Simulation summary

Within r²SCAN with HSE06 band edges, Al on Ti's site in orthorhombic Y2TiO5 (Pnma) is found to have a N_unpaired (q = +1) of 0.00, a N_unpaired (q = 0) of 1 and a N_unpaired (q = -1) of 0.00.
Within r²SCAN with HSE06 band edges, nitrogen at the oxygen position (N_O) in ordered Hf0.5Zr0.5O2 (#4) (crystallographic site 2a located at 0.43, 0.14, 0.37) (remark: further charges may be stable) is found to have a N_unpaired (q = +3) of 0.00, a N_unpaired (q = +2) of 1, a N_unpaired (q = 0) of 1 and a N_unpaired (q = -1) of 0.00.
Within r²SCAN+rVV10 with HSE06 band edges, N on S's site in AgInSeS (Cc) is found to have a N_unpaired (q = 0) of 1 and a N_unpaired (q = -1) of 0.00.
Within r²SCAN with HSE06 band edges, a vanadium vacancy (Vac_V) in scheelite-type yttrium orthovanadate (#88) is found to have a N_unpaired (q = -5) of 0.00.
Manganese at the copper position (Mn_Cu) in Cu2CdGeTe2Se2 (#42) was studied in r²SCAN+rVV10 with HSE06 band edges (remark: further charges may be stable), where its N_unpaired (q = +1) equals 5.
Nitrogen at the oxygen position (N_O) in TaVO5 (#14) (4e site (0.2, 0.25, 0.37)) was studied in r²SCAN with HSE06 band edges, where its N_unpaired (q = +3) equals 0.00, its N_unpaired (q = +2) equals 1, its N_unpaired (q = +1) equals 0.00 and its N_unpaired (q = -1) equals 0.00.
Arsenic at the germanium position (As_Ge) in barium digermanate (#64) (crystallographic site 8f, atomic coordinates (0, 0.17, 0.82)) was studied in r²SCAN with HSE06 band edges, where its N_unpaired (q = +1) equals 0.00, its N_unpaired (q = 0) equals 1 and its N_unpaired (q = -1) equals 0.00.
Antisite gallium on the zinc sublattice (Ga_Zn) in AgZn3GaS5 (#1) (crystallographic site 1a located at 0.5, 0.34, 1.0) was studied in r²SCAN with HSE06 band edges (remark: further charges may be stable), where its N_unpaired (q = +1) equals 0.00 and its N_unpaired (q = 0) equals 1.
Barium at the rubidium position (Ba_Rb) in rubidium tetrabromoaurate (#14) was studied in r²SCAN+rVV10 with HSE06 band edges (remark: further charges may be stable), where its N_unpaired (q = +1) equals 0.00 and its N_unpaired (q = 0) equals 1.
A cadmium vacancy (V_Cd) in ordered Cd0.2Zn0.8O (#119) was studied in r²SCAN with HSE06 band edges (remark: further charges may be stable), where its N_unpaired (q = +2) equals 0.00, its N_unpaired (q = 0) equals 0.00, its N_unpaired (q = -1) equals 1 and its N_unpaired (q = -2) equals 0.00.
An oxygen vacancy (V_O) in Sr3CaHf4O12 (#6) (crystallographic site 1b, atomic coordinates (0.07, 0.5, 0.51)) was studied in r²SCAN with HSE06 band edges (remark: further charges may be stable), where its N_unpaired (q = +2) equals 0.00, its N_unpaired (q = +1) equals 1 and its N_unpaired (q = 0) equals 0.00.
Within r²SCAN with HSE06 band edges, molybdenum at the arsenic position (Mo_As) in SrAgAsO4 (#63) (remark: further charges may be stable) is found to have a N_unpaired (q = +1) of 0.00 and a N_unpaired (q = 0) of 1.
Carbon at the oxygen position (C_O) in Sn2(SO4)3 (#2) (Wyckoff 2i, at 0.31 0.77 0.03 in direct coordinates) was studied in r²SCAN+rVV10 with HSE06 band edges (remark: further charges may be stable), where its N_unpaired (q = 0) equals 0.00, its N_unpaired (q = -1) equals 1 and its N_unpaired (q = -2) equals 0.00.
A silicon vacancy (V_Si) in Ca2TiSnSi2O10 (#2) was studied in r²SCAN with HSE06 band edges (remark: further charges may be stable), where its N_unpaired (q = -4) equals 0.00.
Within r²SCAN with HSE06 band edges, oxygen at the arsenic position (O_As) in zinc-blende aluminum arsenide (#216) is found to have a N_unpaired (q = +1) of 0.00, a N_unpaired (q = 0) of 1 and a N_unpaired (q = -1) of 0.00.
Within r²SCAN with HSE06 band edges, antisite gallium on the aluminum sublattice (Ga_Al) in Ga3Al2P3S3 (#25) is found to have a N_unpaired (q = +1) of 1 and a N_unpaired (q = 0) of 0.00.